Ti2CO2 (I-4m2) by PBEsol → volume of the unit cell 126.2 Å³, number of atoms in the cell 10, volume per atom 12.62 Å³
MnZn8 (C2/m) by r2SCAN → unit cell volume 277.6 Å³, number of atoms in the cell 18
defect chalcopyrite HgGa2S4 (I-4) by LDA → volume of the conventional unit cell 300.1 Å³, number of formula units Z 2
Sn3AsO4F3 (R3) by WC → unit cell volume (hexagonal axes, 33 atoms) 567.7 Å³
CaLa2Zn3 (P4/mmm) by r2SCAN → unit cell volume (6 atoms) 155.6 Å³, volume per atom 25.93 Å³
PbSiC2 (P3m1) by PBEsol → unit cell volume (8 atoms) 112.1 Å³
NbAs2 (I4/mmm) by PET-OMat-S (machine-learned potential) → conventional cell volume (6 atoms) 102.6 Å³
Cs6In2Pb3Sn4 (P1) by r2SCAN → volume of the conventional unit cell 768.8 Å³, number of atoms in the cell 15